LuBiPo3 (R3m, No. 160); HSE06+D3; magnetic moment: 0.00 μB/formula unit
Pt3CuB (R-3c); r2SCAN; magnetic moment per formula unit: 0.00 μB
AgMn2GaSe4 (I-42m, No. 121); r2SCAN (remark: not the ground state); magnetic moment: 10.00 μB/formula unit
RbGd3N2F4 (P-3m1, No. 164); r²SCAN+rVV10; magnetic moment: 0.00 μB per formula unit
SbPO4 (P21/c, No. 14); vdW-DF-cx; magnetic moment: 0.00 μB per formula unit
ScMn2Pd9 (P4/mmm); r2SCAN; magnetic moment: 0.00 μB per formula unit
yavapaiite-type BaMoP2O8; HSE06 (remark: other calculations of this phase find no net moment); total magnetic moment: 2.00 μB/formula unit
La2NiSnS6 (P21/m, No. 11); r²SCAN+rVV10 (remark: the magnetic order is undecided); net moment: 1.83 μB per formula unit
Hf3VS2Se6 (P3m1, No. 156); LDA (remark: another spin order may be lower); magnetic moment: 1.07 μB/formula unit
RbTl2BS3 (P21, No. 4); r²SCAN+rVV10; total magnetic moment: 0.00 μB per formula unit
Li3RhO4 (I4/mmm, No. 139); PBEsol+SOC (remark: another spin order may be lower); magnetic moment per formula unit: 1.94 μB
LuRu2CP (Cmcm); r2SCAN; magnetic moment: 0.00 μB/formula unit
Nb3Au2 (I4/mmm, No. 139); r2SCAN; total magnetic moment: 0.00 μB per formula unit
Sr2ZnWO6 (Fm-3m, No. 225); r²SCAN+rVV10; magnetic moment: 0.00 μB/formula unit
HgCdIn4Se8 (F-43m, No. 216); r²SCAN+rVV10; total spin moment: 0.00 μB/formula unit
Y4AsSe3 (I4/mmm); r2SCAN; total magnetic moment per formula unit: 0.00 μB
ZnBe2Se3 (P31, No. 144); r²SCAN+rVV10; magnetic moment: 0.00 μB/formula unit
Zr2Ni3Ga5 (Cmc21, No. 36); r2SCAN; net magnetic moment per formula unit: 0.00 μB
NaCl-type MnTe; HSE06 (remark: not the ground state); total spin moment: 5.00 μB per formula unit
PtAu3Ga2 (P4/mmm, No. 123); r2SCAN; total spin moment: 0.00 μB/formula unit
C14 Laves phase KAg2; r2SCAN; total spin moment per formula unit: 0.00 μB
FeSO4 (Pmn21, No. 31); HISS (remark: not the ground state); magnetic moment per formula unit: 4.00 μB
tetragonal Mn2Sb; HSEsol; total spin moment: 0.89 μB per formula unit
Cr2AsPS8 (Cm); r2SCAN (remark: another spin order may be lower); total magnetic moment: 6.0 μB per formula unit
CeN (Fm-3m, No. 225); r²SCANh; total spin moment per formula unit: 1.0 μB
Ge3B2O9 (C2, No. 5); PBE; magnetic moment: 0.00 μB per formula unit
Fe2PtPd (P4/mmm, No. 123); r2SCAN; total spin moment: 6.94 μB/formula unit
perovskite NaSbO3; r2SCAN; net moment per formula unit: 0.00 μB
Hf3Ti2Pt3C (P63/mcm); r2SCAN; magnetic moment: 0.00 μB per formula unit
Tl15Sr16AuBr32Cl16 (P1); r²SCAN+rVV10; net magnetic moment: 0.00 μB/formula unit
Ca2CoSi (P4/nmm, No. 129); r2SCAN; net magnetic moment per formula unit: 0.00 μB
perovskite RbCoF3; r²SCAN+U; magnetic moment: 0.00 μB/formula unit